Computed values

[MACE-MPA-0 (machine-learned potential)] Cs₄Ag₂CuAuTe₄ (space group Imm2): formation energy from the elements = -0.66 eV/atom
[r²SCAN+rVV10] Tl₃U₃HfS₈ (space group R3̄m): formation energy from the elements = -1.41 eV/atom
[DFT-HSE06] Nb₃Co₂In₃ (space group P6̄2m): formation energy from the elements = -0.07 eV/atom
[DFT-r2SCAN] Cu4SO3 (space group I-42m): formation energy from the elements = -0.52 eV/atom
[DFT (LDA)] NiCuSn₄ (space group P4/mmm) (remark: doubtful: it includes the strain energy of another functional's geometry): formation energy from the elements = -0.11 eV/atom
[PET-OMat-S (machine-learned potential)] Sb₂S₂Te (space group R3̄m) (remark: doubtful: it includes the strain energy of another functional's geometry): formation energy from the elements = -0.11 eV/atom
[r²SCAN+U+rVV10] MnNpI₆ (space group P3̄1m): formation energy from the elements = -1.00 eV/atom
[DFT-r2SCAN] BaCaTl6 (space group P4/mmm): formation energy from the elements = -0.29 eV/atom
[DFT-r2SCAN] Nb3Ga2 (space group P4/mbm): formation energy from the elements = -0.45 eV/atom
[MACE-MPA-0 (a learned potential that was trained on PBE), at its own relaxed structure and not DFT's] 1T-PtS₂ (space group P3̄m1): formation energy from the elements = -0.35 eV/atom; vs experiment: formation enthalpy -108.8 kJ/mol
[r²SCAN+U] KTl2CrF6 (space group Fm-3m): formation energy from the elements = -2.66 eV/atom
[DFT-r2SCAN] TiNbSnB (space group P6̄m2): formation energy from the elements = -0.54 eV/atom
[DFT-PBEsol] Rb2LiTeH (space group P4/mmm): formation energy from the elements = -0.54 eV/atom
[DFT-r2SCAN] FePd₆Cu₅ (space group Cmmm): formation energy from the elements = -0.15 eV/atom
[DFT-PBEsol] IrAg₇ (space group Fm3̄m): formation energy from the elements = 0.17 eV/atom
[r²SCAN+rVV10] ordered CdTe₀.₅Se₀.₅ (space group P3m1): formation energy from the elements = -0.60 eV/atom
[r²SCAN+rVV10] CaHf2N3 (space group C2/m): formation energy from the elements = -1.94 eV/atom
[DFT-HSE06] Cs₄RbKSb₂ (space group P6̄2m): formation energy from the elements = -0.44 eV/atom
[PET-OMat-S (machine-learned potential)] Ca₂Rh₂SiGeN₂ (space group P4mm), (1,1) superlattice: formation energy from the elements = -0.91 eV/atom
[r²SCAN+U] Cu₂FeGaRh₂O₇ (space group R3m): formation energy from the elements = -1.23 eV/atom
[r²SCAN+SOC] YPdZnSi₂ (space group I4̄m2): formation energy from the elements = -0.79 eV/atom
[DFT-r2SCAN] Ca2ZrPt7P3 (space group I-4m2): formation energy from the elements = -1.12 eV/atom
[DFT-r2SCAN] Zr₂CO (space group Pmma): formation energy from the elements = -1.90 eV/atom
[DFT-r2SCAN] Y2PdPt3In2 (space group P3m1): formation energy from the elements = -1.03 eV/atom